Simulation summary

the Sr-Pt-Zn compound Sr₂PtZn [R3m, #160] was studied in r²SCAN+rVV10, where its total spin moment per formula unit equals 0.00 μB.

Within r²SCAN+U, the cobalt aluminum oxide CoAl₃O₆ [R-3, #148] is found to have a total spin moment per formula unit of 0.00 μB.

the calcium copper oxide CaCu₃O₄ [Pm-3n, #223] was studied in r2SCAN, where its total spin moment per formula unit equals 0.00 μB.

Within r2SCAN, the copper selenide CuSe [Cmcm, #63] is found to have a total spin moment per formula unit of 0.00 μB.

K₂SiH₆ [P-3m1, #164] was studied in PBE, where its total spin moment per formula unit equals 0.00 μB.

the manganese tin fluoride MnSnF₆ [Fm-3m, #225] was studied in WC (remark: not the ground state), where its total spin moment per formula unit equals 5.00 μB.

Within r²SCAN+rVV10, Ba₂BeAlO₃N [C2/m, #12] is found to have a total spin moment per formula unit of 0.00 μB.

CuGe₂O₅ [Pmma, #51] was studied in HSE06, where its total spin moment per formula unit equals 0.00 μB.

Within r2SCAN, Zr₈ON₆ [Fm-3m, #225] is found to have a total spin moment per formula unit of 0.00 μB.

LiHf₇Si₇Te₇ [C2/c, #15] was studied in r2SCAN, where its total spin moment per formula unit equals 0.00 μB.

Within r²SCAN+rVV10, Y₂Rh₃B₃C₂ [P4/nmm, #129] is found to have a total spin moment per formula unit of 0.00 μB.

Within r2SCAN, the Co-Ir compound CoIr₃ [R-3m, #166] is found to have a total spin moment per formula unit of 1.97 μB.

Within PBEsol, the calcium iron oxide CaFeO₂ [P4/mmm, #123] (remark: other calculations of this phase find no net moment) is found to have a total spin moment per formula unit of 2.77 μB.

Within PBE, the lutetium cobalt germanide LuCo₃Ge₂ [P6/mmm, #191] is found to have a total spin moment per formula unit of 0.00 μB.

Within r2SCAN, SiTe₂ [I-4, #82] is found to have a total spin moment per formula unit of 0.00 μB.

Within optB86b-vdW, the thallium mercury fluoride Tl₃HgF₃ [Cm, #8] is found to have a total spin moment per formula unit of 0.00 μB.